Calculated properties

K2H4O2BrCl5 in P1, triclinic; PBEsol; cell volume V: 343.1 Å³; number of atoms in the cell: 14
L12 Ni3Pt in Pm-3m; r²SCAN; conventional cell volume (Z = 1): 47.57 Å³; volume per atom: 11.89 Å³
CoRu3Sn in Cm, monoclinic; r²SCAN; unit cell volume: 288.0 Å³; number of atoms in the cell: 20
Ta4Mo3Ir in Pmmm, orthorhombic; PBEsol; unit cell volume: 129.5 Å³; number of formula units Z: 1